Computed values

* Ca$_2$Sc$_2$O$_5$ in Pnnm: r2SCAN meta-GGA E$_f$ -3.56 eV/atom
* Sr$_4$Ni$_3$P in Pmm2: vdW-DF2 DOS within ~0.2 eV of E$_F$ 0.549 states/eV per atom
* Sr$_2$Sb$_2$O$_5$ in C2/m: N12 volume 17.8 A^3/atom
* Th$_3$Pd$_2$Ge$_4$ in C2/m: r2SCAN meta-GGA net spin moment 0.00 μB per atom
* Pt$_6$Ag$_5$ in C2/m: r2SCAN meta-GGA imaginary part of the interband dielectric function at 3 eV 11, imaginary part of the interband dielectric function at 5 eV 4.8
* Y$_3$BiSb$_2$ in Immm, 121Sb Mössbauer resonance: r²SCAN+rVV10 δ(Sb) relative to InSb 1.49 mm/s, electric quadrupole interaction parameter eQV_zz for antimony -0.24 mm/s, antimony electric field gradient (V$_{zz}$) 0.56 ×10²¹ V/m², quadrupole asymmetry parameter for antimony 0.41
* MnCuZn$_2$ in Fm$\bar{3}$m: r2SCAN meta-GGA mean Mn Bader volume 12.3 Å^3, mean Cu Bader volume 13.5 Å^3, mean Zn Bader volume 13.6 Å^3
* La$_3$N$_2$Se in P$\bar{3}$m1: r2SCAN meta-GGA bulk elastic modulus 105 GPa
* gamma-TiH in P42/mmc: r2SCAN meta-GGA mean on-site force constant Φ$_{ii}$ of Ti 172 N/m, mean on-site force constant Φ$_{ii}$ of H 106 N/m
* (10$\bar{1}$)-oriented CuNb$_3$O$_8$ surface in P2$_1$/c, top layer 4 O, then Nb, from the bulk band edges: HSE06 hybrid DFT valence band maximum below the vacuum level 6.24 eV
* CaY$_4$Rh$_5$ in P4/mmm: r2SCAN meta-GGA modulus of rigidity 37.7 GPa, Young's modulus of elasticity 101 GPa, Poisson ratio 0.34, density ρ 7.59 g/cm^3, bulk modulus 103 GPa, elastic anisotropy index Aᵁ 0.02
* V$_5$CrRu$_2$ in I4/mmm: r2SCAN meta-GGA stiffness coefficient c$_{11}$ 348 GPa, stiffness coefficient c$_{12}$ 171 GPa, stiffness coefficient c$_{13}$ 114 GPa, stiffness coefficient c$_{33}$ 422 GPa, stiffness coefficient c$_{44}$ 84.5 GPa, stiffness coefficient c$_{66}$ 149 GPa
* GeSi$_3$ in P$\bar{4}$m2, +0.8% [100] uniaxial strain: r2SCAN meta-GGA strain energy 0.640 meV atom⁻¹, stress along the uniaxial loading direction (positive for tension) 1.317 GPa
* Sr$_2$CdUO$_6$ in P2$_1$/c: r2SCAN meta-GGA bulk elastic modulus 117 GPa
* ZnNiSi$_2$O$_6$ in C2/c: r²SCAN+U modulus of rigidity 63 GPa, Young's modulus of elasticity 158 GPa
* Bi$_2$Te$_2$S in P2$_1$/m, free holes: HSE06 + spin-orbit coupling thermopower at 300 K for a doping level of 1e+18 cm⁻³ -80 μV K⁻¹, thermopower at 300 K for a doping level of 1e+19 cm⁻³ 390 μV K⁻¹, thermopower at 300 K for a doping level of 1e+20 cm⁻³ 234 μV K⁻¹, thermopower at 300 K for a doping level of 1e+21 cm⁻³ 56 μV K⁻¹
* Ni$_3$Si (111)/SrHBr (001): r²SCAN+rVV10 shortest interfacial contact distance 2.45 Å, interfacial dipole 1.32 eV
* K$_2$SrCr$_2$O$_8$ in R$\bar{3}$m, neutral K vacancy, supercell size: 26 atoms: DSH (remark: doubtful) calculated largest gap near E$_F$ 2.404 eV, calculated energy of the lowest unoccupied state relative to the highest occupied state 2.404 eV, total spin moment m$_s$ of the cell 1 Bohr magnetons, highest spin moment of any atom 1.060 Bohr magnetons
* C$_{13}$H$_{19}$ClGeN$_2$ in P$\bar{1}$: r²SCAN+rVV10 energy above the convex hull 141 meV atom⁻¹, E$_{coh}$ 4.56 eV/atom, density ρ 1.58 g/cm^3
* Ca$_6$Se$_5$ in C2/m: r²SCAN+rVV10 Pugh's ductility index (B/G) 1.44, speed of longitudinal sound waves 5.05 km/s, v$_t$ 3.03 km/s, Debye velocity 3.35 km/s, Debye temp. 330 K, minimal lattice thermal conductivity (k$_{min}$) 0.68 W/m·K
* Mg$_2$ScPt$_3$ in P4/mmm: HSE12 lowest zone-center optical phonon frequency (negative if imaginary) 84.21 cm-1
* Sc$_4$MnAl$_3$ in Pmmm: r2SCAN meta-GGA T$_{MF}$ 879 K, Weiss constant θ 873 K, energy span of the magnon dispersion 261 meV
* LiTlCl$_4$ in C2/m: r²SCAN+rVV10 shifted to the HSE06 gap n(589 nm) at 55° from the a axis 1.94, n (E ∥ b, λ = 589 nm) 1.96, refractive index at 28° from [001] at a wavelength of 589 nm 2.09
* ZrCuSiP in P4/nmm, free carriers (electrons): HSE06 + spin-orbit coupling max. power factor/τ (T = 900 K) 5.7 ×10¹⁰ W/(m K² s)